Calculated properties

When Ti3VGe2C2 (space group P3m1) is calculated with r2SCAN meta-GGA, the real part of the dielectric function at 633 nm is 5.2 and the imaginary part of the dielectric constant at a wavelength of 633 nm is 17.
We ran r2SCAN meta-GGA on Ru2HfY (space group Fm-3m, cubic) and found that its real part of the dielectric function at 633 nm is 0.83 and its imaginary part of the dielectric constant at a wavelength of 633 nm is 17.
We ran r2SCAN meta-GGA on Ca4MgAg5 (space group P4/mmm) and found that its real part of the dielectric function at 633 nm is -13 and its imaginary part of the dielectric constant at a wavelength of 633 nm is 9.6.
We ran r2SCAN meta-GGA on Zn6SrBa2 (space group P6/mmm, hexagonal) and found that its real part of the dielectric function at 633 nm is -10 and its imaginary part of the dielectric constant at a wavelength of 633 nm is 8.2.